At the r2SCAN level, Hf12In3Bi [P4/mmm, #123] shows an E_above_hull of 30 meV/atom, a cohesive energy of the solid of 5.51 eV per atom, an electronic DOS g(E_F) of 0.62 per eV per atom, a band value of the electronic specific heat coefficient of 23.5 mJ/(mol K²), a ρ_calc of 12.88 g/cm3 and a heat of formation with spin-orbit effects included of -0.140 eV per atom.

According to r2SCAN, Mg3Ag4Zn2In2 [P-3m1] has an E_above_hull of 57 meV/atom, a cohesive energy of the solid of 2.32 eV per atom, an electronic DOS g(E_F) of 0.23 per eV per atom, a band value of the electronic specific heat coefficient of 5.8 mJ/(mol K²) and a ρ_calc of 6.97 g/cm3.

At the r2SCAN level, Ba2Ag4SbAs3 [P-4m2, #115] shows an E_above_hull of 37 meV/atom, a cohesive energy of the solid of 3.23 eV per atom, an electronic DOS g(E_F) of 0.31 per eV per atom, a band value of the electronic specific heat coefficient of 7.3 mJ/(mol K²), a ρ_calc of 7.18 g/cm3 and a heat of formation with spin-orbit effects included of -0.556 eV per atom.

At the r2SCAN level, Fr2Rh3O4 [Fmmm, #69] shows an E_above_hull of 0.0 meV/atom, an electronic DOS g(E_F) of 0.25 per eV per atom, a band value of the electronic specific heat coefficient of 5.31 mJ/(mol K²), a ρ_calc of 6.83 g/cm3 and a heat of formation with spin-orbit effects included of -1.008 eV per atom.

At the r2SCAN level, Rh2CuGa [Fm-3m] shows an E_above_hull of 18 meV/atom, a cohesive energy of the solid of 4.81 eV per atom, an electronic DOS g(E_F) of 0.80 per eV per atom, a band value of the electronic specific heat coefficient of 7.56 mJ/(mol K²) and a ρ_calc of 10.77 g/cm3.

According to r2SCAN, Th2Ru2Pb [Cmmm, #65] has an E_above_hull of 0.0 meV/atom, a cohesive energy of the solid of 6.00 eV per atom, an electronic DOS g(E_F) of 0.55 per eV per atom, a band value of the electronic specific heat coefficient of 6.50 mJ/(mol K²), a ρ_calc of 12.11 g/cm3 and a heat of formation with spin-orbit effects included of -0.551 eV per atom.

At the r2SCAN level, PdAg4Zn15 [P4/mmm, #123] shows an E_above_hull of 44 meV/atom, a cohesive energy of the solid of 1.95 eV per atom, an electronic DOS g(E_F) of 0.21 per eV per atom, a band value of the electronic specific heat coefficient of 10.0 mJ/(mol K²) and a ρ_calc of 8.66 g/cm3.

According to r2SCAN, Ti2AuN [R-3m, #166] has an E_above_hull of 42 meV/atom, a cohesive energy of the solid of 5.61 eV per atom, an electronic DOS g(E_F) of 0.26 per eV per atom, a band value of the electronic specific heat coefficient of 2.48 mJ/(mol K²), a ρ_calc of 9.51 g/cm3 and a heat of formation with spin-orbit effects included of -1.232 eV per atom.

According to r2SCAN, ErAgSn [P6_3mc, #186] (remark: 4f levels left out) has an E_above_hull of 0.0 meV/atom, an electronic DOS g(E_F) of 0.12 per eV per atom, a band value of the electronic specific heat coefficient of 0.87 mJ/(mol K²), a ρ_calc of 9.40 g/cm3 and a heat of formation with spin-orbit effects included of -0.635 eV per atom.

According to r2SCAN, Lu4Ni13C4 [Cmmm] has an E_above_hull of 0.0 meV/atom, a cohesive energy of the solid of 5.50 eV per atom, an electronic DOS g(E_F) of 0.47 per eV per atom, a band value of the electronic specific heat coefficient of 23.1 mJ/(mol K²) and a ρ_calc of 9.69 g/cm3.

At the r²SCAN+rVV10 level, Tl3CaPu2Te6 [C2/m, #12] shows an E_above_hull of 18 meV/atom, a cohesive energy of the solid of 3.69 eV per atom, an electronic DOS g(E_F) of 0.35 per eV per atom, a band value of the electronic specific heat coefficient of 9.8 mJ/(mol K²), a ρ_calc of 7.55 g/cm3 and a heat of formation with spin-orbit effects included of -1.013 eV per atom.

At the r2SCAN level, Co3Pt13 [Amm2] shows an E_above_hull of 88 meV/atom, a cohesive energy of the solid of 5.52 eV per atom, an electronic DOS g(E_F) of 0.97 per eV per atom, a band value of the electronic specific heat coefficient of 36.6 mJ/(mol K²), a ρ_calc of 19.03 g/cm3 and a heat of formation with spin-orbit effects included of -0.010 eV per atom.

According to r2SCAN, K3SrAm2O6 [C2/m] has an E_above_hull of 0.0 meV/atom, a cohesive energy of the solid of 4.71 eV per atom, an electronic DOS g(E_F) of 0.08 per eV per atom, a band value of the electronic specific heat coefficient of 2.4 mJ/(mol K²), a ρ_calc of 6.30 g/cm3 and a heat of formation with spin-orbit effects included of -2.604 eV per atom.

According to r2SCAN, La6AuIn [I4/mmm, #139] has an E_above_hull of 90 meV/atom, a cohesive energy of the solid of 4.02 eV per atom, an electronic DOS g(E_F) of 1.03 per eV per atom, a band value of the electronic specific heat coefficient of 19.44 mJ/(mol K²), a ρ_calc of 7.36 g/cm3 and a heat of formation with spin-orbit effects included of -0.343 eV per atom.

At the r2SCAN level, NbV8Mo3 [P3m1, #156] shows an E_above_hull of 87 meV/atom, a cohesive energy of the solid of 5.06 eV per atom, an electronic DOS g(E_F) of 0.60 per eV per atom, a band value of the electronic specific heat coefficient of 17.0 mJ/(mol K²) and a ρ_calc of 7.58 g/cm3.

According to r²SCAN+U, YMg30CrO32 [P4/mmm] has an E_above_hull of 81 meV/atom, an electronic DOS g(E_F) of 0.03 per eV per atom, a band value of the electronic specific heat coefficient of 5.1 mJ/(mol K²) and a ρ_calc of 3.73 g/cm3.

According to r²SCAN+rVV10, Y2ScSe4 [Imma, #74] has an E_above_hull of 21 meV/atom, a cohesive energy of the solid of 5.48 eV per atom, an electronic DOS g(E_F) of 0.28 per eV per atom, a band value of the electronic specific heat coefficient of 4.69 mJ/(mol K²) and a ρ_calc of 5.12 g/cm3.

At the r2SCAN level, MgTi3Co4 [R-3m, #166] shows an E_above_hull of 9 meV/atom, a cohesive energy of the solid of 4.63 eV per atom, an electronic DOS g(E_F) of 0.33 per eV per atom, a band value of the electronic specific heat coefficient of 6.24 mJ/(mol K²) and a ρ_calc of 6.34 g/cm3.

At the r2SCAN level, Y2AgZn3Ga4 [P-4m2, #115] shows an E_above_hull of 42 meV/atom, a cohesive energy of the solid of 3.15 eV per atom, an electronic DOS g(E_F) of 0.32 per eV per atom, a band value of the electronic specific heat coefficient of 7.5 mJ/(mol K²) and a ρ_calc of 6.89 g/cm3.

At the r2SCAN level, Sc6Cu2Ag [Immm, #71] shows an E_above_hull of 42 meV/atom, a cohesive energy of the solid of 4.03 eV per atom, an electronic DOS g(E_F) of 1.00 per eV per atom, a band value of the electronic specific heat coefficient of 21.33 mJ/(mol K²) and a ρ_calc of 4.55 g/cm3.

According to r2SCAN, ZrGe2 [Cmcm, #63] has an E_above_hull of 0.0 meV/atom, a cohesive energy of the solid of 5.11 eV per atom, an electronic DOS g(E_F) of 0.26 per eV per atom, a band value of the electronic specific heat coefficient of 1.83 mJ/(mol K²) and a ρ_calc of 7.17 g/cm3.

According to r2SCAN, Li3Sc3GeSe8 [R-3m] has an E_above_hull of 62 meV/atom, a cohesive energy of the solid of 4.19 eV per atom, an electronic DOS g(E_F) of 0.06 per eV per atom, a band value of the electronic specific heat coefficient of 2.1 mJ/(mol K²) and a ρ_calc of 4.39 g/cm3.

At the r2SCAN level, Ba2AuAl3 [Fmmm] shows an E_above_hull of 100 meV/atom, a cohesive energy of the solid of 3.44 eV per atom, an electronic DOS g(E_F) of 0.91 per eV per atom, a band value of the electronic specific heat coefficient of 12.84 mJ/(mol K²), a ρ_calc of 5.02 g/cm3 and a heat of formation with spin-orbit effects included of -0.412 eV per atom.

According to r2SCAN, Ru2Rh3Pt3 [Immm, #71] has an E_above_hull of 9 meV/atom, a cohesive energy of the solid of 5.78 eV per atom, an electronic DOS g(E_F) of 0.99 per eV per atom, a band value of the electronic specific heat coefficient of 18.56 mJ/(mol K²), a ρ_calc of 16 g/cm3 and a heat of formation with spin-orbit effects included of -0.036 eV per atom.